First-principles data

formula  space group  system  method  mean isomer shift against EuF3 [mm/s]
hexagonal ordered EuI0.5Br1.5  P6_3mc  151Eu Mössbauer spectroscopy  r2SCAN+rVV10  -13.6
monoclinic Eu3NaO12Ti4  Pm  151Eu Mössbauer spectroscopy  DFT (r2SCAN)  -8.0